First-principles data

the barium aluminum nitride Ba3AlN3 (space group P63/m) was studied in DFT (r2SCAN), where its K/G equals 1.96, its longitudinal wave speed c_L equals 3.38 km/s, its v_t equals 1.86 km/s, its v_m equals 2.07 km/s, its θ_Debye equals 216 K and its minimum lattice thermal conductivity κ_min equals 0.49 W/m·K.

La6Sb3TeSe2 (space group C2/m) was studied in r2SCAN+rVV10 (remark: metallic, and in good metals electrons carry most of the heat), where its K/G equals 1.81, its longitudinal wave speed c_L equals 4.14 km/s, its v_t equals 2.34 km/s, its v_m equals 2.60 km/s, its θ_Debye equals 243 K and its minimum lattice thermal conductivity κ_min equals 0.48 W/m·K.

thulium manganite (space group P63cm) was studied in r2SCAN+U, where its K/G equals 2.17, its longitudinal wave speed c_L equals 6.16 km/s, its v_t equals 3.29 km/s, its v_m equals 3.67 km/s, its θ_Debye equals 478 K and its minimum lattice thermal conductivity κ_min equals 1.4 W/m·K.

Within DFT (r2SCAN), Zr2Ni3CuIn2 (space group P3m1) (remark: metallic, and in good metals electrons carry most of the heat) is found to have a K/G of 2.49, a longitudinal wave speed c_L of 5.11 km/s, a v_t of 2.62 km/s, a v_m of 2.93 km/s, a θ_Debye of 345 K and a minimum lattice thermal conductivity κ_min of 0.90 W/m·K.

Within DFT (r2SCAN), FeIr2 (space group C2/m) (remark: metallic, and in good metals electrons carry most of the heat) is found to have a K/G of 1.92, a longitudinal wave speed c_L of 5.15 km/s, a v_t of 2.86 km/s, a v_m of 3.18 km/s, a θ_Debye of 397 K and a minimum lattice thermal conductivity κ_min of 1.1 W/m·K.

Within DFT (r2SCAN), chromium diantimonide (space group C2/c) (remark: metallic, and in good metals electrons carry most of the heat) is found to have a K/G of 1.90, a longitudinal wave speed c_L of 3.59 km/s, a v_t of 2.00 km/s, a v_m of 2.23 km/s, a θ_Debye of 225 K and a minimum lattice thermal conductivity κ_min of 0.49 W/m·K. Experimentally, CrSb2 (marcasite/loellingite type, Pnnm) has a Debye temperature of 290 K (90 K, calorimetric, maximum of the temperature-dependent Debye temperature).

CoNiPt2 (space group P4/mmm) was studied in DFT (r2SCAN) (remark: metallic, and in good metals electrons carry most of the heat), where its K/G equals 2.10, its longitudinal wave speed c_L equals 4.83 km/s, its v_t equals 2.61 km/s, its v_m equals 2.91 km/s, its θ_Debye equals 366 K and its minimum lattice thermal conductivity κ_min equals 1.0 W/m·K.

Within DFT (r2SCAN), La2Ag6Zn intermetallic (space group P-3m1) (remark: metallic, and in good metals electrons carry most of the heat) is found to have a K/G of 6.29, a longitudinal wave speed c_L of 3.25 km/s, a v_t of 1.18 km/s, a v_m of 1.34 km/s, a θ_Debye of 143 K and a minimum lattice thermal conductivity κ_min of 0.40 W/m·K.